Simulation summary

glassy gallium zinc magnesium oxide (Zn/(Ga+Zn+Mg) = 0.32, Mg/(Ga+Zn+Mg) = 0.22) was studied in r²SCAN (remark: a learned potential made the glass), where its low-frequency dielectric constant equals 11.167. Y4B3C4 (space group P-1) was studied in r²SCAN, where its single-crystal elastic constant C45 equals -15.1 GPa, its single-crystal elastic constant C46 equals -3.5 GPa and its single-crystal elastic constant C56 equals 3.3 GPa. Within r²SCAN, CdO (space group I4/mcm) is found to have a one-dimensional r.m.s. amplitude of vibration of cadmium atoms at 0 K of 0.039 Å and a one-dimensional r.m.s. amplitude of vibration of oxygen atoms at 0 K of 0.060 Å. Within r2SCAN and r2SCAN+rVV10, rhombohedral GeP2S6 (space group R3) is found to have a largest ωLO among the polar modes of 587 cm-1. Within r²SCAN, hexagonal Y2Rh3Ge (space group P6_3/mmc) is found to have a DOS at the Fermi level of 0.67 per eV per atom. tetragonal MgNiCu2 (space group I4/mmm) was studied in r²SCAN, where its imaginary part of the interband dielectric function at 0.5 eV equals 45, its imaginary part of the interband dielectric function at 0.75 eV equals 37, its imaginary part of the interband dielectric function at 1 eV equals 29, its imaginary part of the interband dielectric function at 1.25 eV equals 21, its imaginary part of the interband dielectric function at 1.5 eV equals 17 and its imaginary part of the interband dielectric function at 2 eV equals 17. Ti2Ni2AlBi (space group I-42d) was studied in r²SCAN, where its me* equals 0.90 m_e. tetragonal ZrTaMn2 (space group P4/mmm) was studied in r²SCAN, where its average Bader charge of Zr equals 1.18 e, its average Bader charge of Ta equals 0.64 e and its average Bader charge of Mn equals -0.91 e.